| compound | space group | method | remark | result |
|---|---|---|---|---|
| Mg2AgGaS4 | I-42m | SevenNet-l3i5 (machine-learned potential) | - | unit cell volume (Z = 2) 360.9 Å³ |
| RbAlSe2O8 | P-3m1 | DFT-PBEsol | - | unit cell volume (Z = 1) 193.2 Å³ |
| barium antimonate | P-31m | r2SCAN+rVV10 | - | volume of the conventional unit cell 140.7 Å³; number of formula units Z 1 |
| NaIO2H2 | Cmcm | SevenNet-0 (machine-learned potential) | doubtful: it relaxed to a cell whose proportions differ from the given one's by over 8% | volume of the conventional unit cell (Z = 4) 390.5 Å³ |
| La2TeS | P6_3/mmc | DFT-PBEsol | - | volume of the unit cell 227.8 Å³; number of formula units Z 2 |
| alpha-molybdenum(VI) oxide | - | revPBE+D3 | D3 may have made this false | cell volume (Z = 4) 204.8 Å³ |
| CdZnSe2 | P3m1 | MACE-MPA-0 (machine-learned potential) | - | unit cell volume 107.5 Å³; number of formula units Z 1 |
| Nb2Ni11Ga7 | P-3m1 | DFT-r2SCAN | - | volume of the conventional unit cell (20 atoms) 247.0 Å³ |
| TiCu6Zn | Pmm2 | r2SCAN+rVV10 | - | volume of the conventional unit cell 97.20 Å³; number of formula units Z 1 |
| Mg2Y6Ga3Si | I4mm | r2SCAN+SOC | - | unit cell volume 574.9 Å³; number of atoms in the cell 24 |
| Cu3AuAg | C2/c | BEEF-vdW | - | cell volume (20 atoms) 299.1 Å³ |
| rock-salt LiBr | Fm-3m | rSCAN | - | volume of the unit cell (8 atoms) 165.3 Å³; volume per atom 20.67 Å³ |
| CeScOs2Si4 | Immm | DFT-PBE | - | cell volume V (Z = 4) 559.0 Å³; volume per atom 17.47 Å³ |
| BeCN2 | I-4m2 | optB86b-vdW | - | cell volume V 75.97 Å³; number of atoms in the cell 8 |
| Li2CdZnP2 | R3m | DFT-r2SCAN | - | volume of the conventional unit cell (hexagonal axes) 309.1 Å³; number of formula units Z 3 |
| Sc2Ga3 | Immm | DFT-PBEsol | - | unit cell volume 182.9 Å³; number of formula units Z 2 |
| NiRh2Bi6 | P21/c | DFT-r2SCAN | - | unit cell volume (Z = 2) 442.4 Å³ |
| In3AlGa2Zn3O12 | Cm | MACE-MPA-0 (machine-learned potential) | - | unit cell volume (Z = 2) 504.4 Å³; volume per atom 12.01 Å³ |
| GaAl4N5 | I-4 | DFT-r2SCAN | - | unit cell volume 212.2 Å³; number of formula units Z 2; volume per atom 10.61 Å³ |
| TlC4N3 | P-1 | DFT-r2SCAN | - | unit cell volume (Z = 2) 305.0 Å³ |
| Sr3CdCl8 | R-3m | vdW-DF3-opt2 | - | unit-cell volume (hexagonal axes) 1035 Å³; number of atoms in the cell 36 |
| Zn3InO4 | I-42m | DFT-r2SCAN | - | unit-cell volume 209.3 Å³; number of atoms in the cell 16; volume per atom 13.08 Å³ |
| Cu2ZnAs2 | C2 | r2SCAN+rVV10 | - | conventional cell volume (Z = 32) 2859 Å³ |
| Mg3Y2Au2 | Cmmm | rev-vdW-DF2 | - | unit-cell volume 336.2 Å³; number of atoms in the cell 14 |
| Cd3BeSeTe3 | Pmm2 | ωB97X | - | unit cell volume 242.2 Å³; number of formula units Z 1 |
| CdHgZn2Te4 | I-4 | r2SCAN+D3(BJ) | - | unit-cell volume 498.5 Å³; number of formula units Z 2; volume per atom 31.15 Å³ |
| HfRuCu4 | F-43m | SOGGA11 | - | volume of the conventional unit cell 340.3 Å³; number of atoms in the cell 24 |
| ZrTiO4 | Pc | PET-OMAD-S (machine-learned potential) | - | unit cell volume 129.9 Å³; number of atoms in the cell 12 |
| Sc3ZnIn2 | P4/mmm | DFT-r2SCAN | - | unit cell volume 125.9 Å³; number of formula units Z 1 |
| GaBNAs | Pmn2_1 | PET-MAD-S 1.6 (machine-learned potential) | - | unit cell volume 100.2 Å³; number of atoms in the cell 8 |
| KCuTiSe3 | Cmcm | DFT-PBE | - | volume of the unit cell 561.8 Å³; number of atoms in the cell 24 |
| B3N2P | P-6m2 | rev-vdW-DF2 | - | cell volume V 116.4 Å³; number of atoms in the cell 12 |